Simulation summary

Within vdW-DF2, Li2CsSeCl (#107) is found to have a cell volume V (10 atoms) of 270.0 Å³ and a volume per atom of 27.00 Å³.
Within PBE, CdZnSe2 (P-4m2) is found to have a unit cell volume (4 atoms) of 106.2 Å³.
Within GAM, GaIn2NaI4 (#10) is found to have a cell volume (8 atoms) of 352.4 Å³.
ordered Hf0.5Ti0.5Se1.5Te0.5 (#11) was studied in rev-vdW-DF2, where its volume of the conventional unit cell equals 292.2 Å³ and its number of atoms in the cell equals 12.